Within PBEsol+DMFT, VCu2 in Immm is found to have a maximum dynamically screened moment of a d shell in the paramagnetic state of 0.586 μB, a largest equal-time local magnetic moment of any d shell of 2.042 μB and a mass enhancement m*/m of 1.496.
Within revTPSS, Zr3Sc3Rh4In6 in Amm2 is found to have a density of states within about 0.4 eV of the Fermi energy of 0.593 states/eV per atom.
BaP3 in P2_1/c was studied in r²SCAN+rVV10 shifted to the HSE06 gap, where its static index of refraction (electronic only) equals 2.98, its ε_∞ equals 8.87, its index of refraction n for 589 nm light equals 3.51, its long-wavelength refractive-index anisotropy equals 0.277, its optical anisotropy Δn (589 nm) equals 0.469 and its absorption threshold for vertical transitions at α = 1 μm⁻¹ equals 2.28 eV.
Ti3VO6 in R3 was studied in r²SCAN+rVV10, where its theoretical band gap equals 0.00 eV.
Na2MgThTe4 in P2/m was studied in r²SCAN+rVV10, where its average partial charge on sodium by Bader partitioning equals 0.85 e, its average partial charge on magnesium by Bader partitioning equals 1.65 e, its average partial charge on thorium by Bader partitioning equals 2.07 e and its average partial charge on tellurium by Bader partitioning equals -1.36 e.
Within r²SCAN, lanthanum monosilicide (LaSi) in Cmcm is found to have an enthalpy of formation of -0.81 eV/atom. When LaSi (Pnma) is measured, the formation enthalpy is -130 kJ/mol (298 K).
Within r²SCAN, BaNb8O14 in Pbam is found to have a pressure coefficient of the band gap dE_g/dP of 3.9 meV/GPa, a theoretical hydrostatic deformation potential of the gap (dE_g/dlnV) of -0.74 eV, a theoretical direct band gap deformation potential ∂E_g,dir/∂ln V of -1.05 eV and a bulk modulus −V(∂P/∂V) of 189 GPa.
Within r²SCAN, Pb2Ir2O7 in Fd-3m is found to have a 6s-projected electron count per Pb site in the occupied bands of 1.5, an occupied Pb 6s band center relative to the valence band maximum of -6.80 eV, a 6p-projected electron count per Pb site in the occupied bands of 0.9, an occupied Pb 6p band center relative to the valence band maximum of -4.64 eV, a 5d-projected electron count per Ir site in the occupied bands of 6.7 and an occupied Ir 5d band center relative to the valence band maximum of -3.31 eV.
Within r²SCAN, Gd2S3-type yttria (101) in Pnma (top layer Y, then O) is found to have an azimuthally averaged tensile surface stress of -0.9 N/m.
Cu3(SeO3)2I2 in C2/m was studied in r²SCAN+rVV10, where its size of the spin moment per copper atom with spin-orbit interaction included equals 0.55 μB.
Within r²SCAN, an electron trapped by its own lattice distortion in BeZnSi2P4 in I-4 (remark: no self-trapped carrier was found) is found to have a trapping energy E_trap of 0.00 eV.
Within r²SCAN+rVV10, a (010) slab of phosphorus pentaselenide (P2Se5) in P2_1/c is found to have a surface IP of 5.25 eV.
Within r²SCAN, K2AgInF6 in R-3 is found to have an electric field gradient V_zz at K of 1.66 ×10²¹ V/m², an asymmetry parameter of the electric field gradient at K of 0.00, an abs(C_Q) for K of 2.41 MHz, a position of the highest-frequency peak in the potassium NQR spectrum of 1.21 MHz, an electric field gradient V_zz at Ag of 3.93 ×10²¹ V/m² and an asymmetry parameter of the electric field gradient at Ag of 0.00.
CsMgTlF4 in I4mm was studied in G0W0+BSE, where its ground-state direct-exciton binding energy equals 0.949 eV, its E_X (lowest bright state) equals 5.768 eV and its refractive index at λ = 589 nm from the Bethe–Salpeter equation equals 1.746.
Within r²SCAN, WNiPt in Imm2 (remark: metallic, and in good metals electrons carry most of the heat) is found to have a B/G of 2.36, a speed of longitudinal sound waves of 5.13 km/s, a S-wave velocity V_S of 2.67 km/s, an average speed of sound of 2.99 km/s, a θ_Debye of 372 K and a κ_min of 1.0 W/(m·K).
N on the O site (N_O) in indium gallium zinc oxide (ZnInGaO4) in Cmcm (8g (0.24, 0.51, 0.25)) was studied in r²SCAN with HSE06 band edges, where its emission FWHM at 300 K for hole capture in charge state -1 equals 0.43 eV.
Within r²SCAN with the coupling to phonons, Sc4S3 in Cmmm is found to have a Sommerfeld constant from r2SCAN with any spin-orbit coupling correction included of 11.28 mJ/(mol K²).
C14H8N4S2 in P2_1/c was studied in r²SCAN+rVV10, where its atomic volume equals 10.5 Å3/atom.
Within r²SCAN+U, CsMnZrF7 in Cmcm is found to have an energy above the convex hull of 0.0 meV per atom and a density of 4.33 g cm⁻³.
CaMn2O4 in Cmcm was studied in r²SCAN+U, where its average partial charge on calcium by Bader partitioning equals 1.57 e, its average partial charge on manganese by Bader partitioning equals 1.80 e and its average partial charge on oxygen by Bader partitioning equals -1.29 e.
Within r²SCAN+rVV10, La4SiSb2 in I-42d is found to have a mean La Bader volume of 25.3 Å³, a mean Si Bader volume of 35.6 Å³ and a mean Sb Bader volume of 40.9 Å³.
Within r²SCAN+SOC, C20H16Cl4 in P-1 is found to have a r2SCAN gap with SOC of 3.98 eV.
CaMg2Zn10 in Fmmm was studied in r²SCAN, where its enthalpy of formation equals -0.10 eV/atom.
Within r²SCAN, Mg14GaSn in Amm2 is found to have an interband contribution to ε_2 at 0.5 eV of 205, an interband contribution to ε_2 at 0.75 eV of 146, an interband contribution to ε_2 at 1 eV of 75, an interband contribution to ε_2 at 1.25 eV of 45, an interband contribution to ε_2 at 1.5 eV of 27 and an interband contribution to ε_2 at 2 eV of 13.